Computed values

Calculations on a film of AlBO3 on GaN with r²SCAN (remark: a learned potential made the glass) yield an insulator density of 2.265 g/cm³ and an insulator's optical permittivity of 2.307.

Calculations on amorphous In0.6Ga0.4O1.5 on GaN with r²SCAN (remark: a learned potential made the glass) yield an insulator density of 6.088 g/cm³ and an insulator's optical permittivity of 4.070.